Computed values

SrBiMnFeO6 [R3] by r2SCAN+SOC => orbital moments (spins along c, Bi) -0.003 μB, orbital moments (spins along a, Bi) -0.004 μB
Ti2FePt9 [P4/mmm] by r2SCAN+SOC => orbital moments (spins along a, Ti) 0.000 μB, orbital moments (spins along c, Ti) -0.004 μB
NiCu3 [Cmmm] by r2SCAN+SOC => orbital moments (spins along c, Ni) 0.043 μB, orbital moments (spins along b, Ni) 0.035 μB